Calculated properties

Crystal	Symmetry	Functional	Result
Cs2PtS2	Immm	DFT (PBEsol)	unit cell volume 278.9 Å³; number of formula units Z 2
tetragonal TiV₂	I4/mmm	N12	unit cell volume 84.86 Å³; number of formula units Z 2
trigonal AlGeTa	P3₂12	DFT (r2SCAN)	unit cell volume 145.0 Å³; number of formula units Z 3; volume per atom 16.11 Å³
triclinic Hg₃S₅SeZn₃	P1	DFT (PBEsol)	unit cell volume 271.5 Å³; number of formula units Z 1; volume per atom 22.63 Å³
triclinic Gd₂O₉W₂	P-1	DFT (r2SCAN)	unit cell volume (26 atoms) 327.9 Å³
tetragonal BiLaOSe₂	P4/nmm	r2SCAN+rVV10	unit cell volume (Z = 2) 248.7 Å³; volume per atom 24.87 Å³
tetragonal Co₂La₂Mg	P4/mbm	DFT (r2SCAN)	unit cell volume 239.8 Å³; number of atoms in the cell 10
orthorhombic CsInO₂	Pnma	DFT (r2SCAN)	unit cell volume (16 atoms) 336.8 Å³
tetragonal KNb₂O₆Sc	I-42m	DFT (PBEsol)	unit cell volume 238.0 Å³; number of atoms in the cell 20; volume per atom 11.90 Å³
monoclinic P₂Sr	P2₁/c	DFT (r2SCAN)	unit cell volume 441.4 Å³; number of atoms in the cell 18
hexagonal CuSeTeTi₆	P-6	SevenNet-l3i5 (machine-learned potential)	unit cell volume 152.9 Å³; number of atoms in the cell 9
tetragonal zirconium monotelluride	I4₁md	DFT (LDA)	unit cell volume (8 atoms) 186.0 Å³; volume per atom 23.25 Å³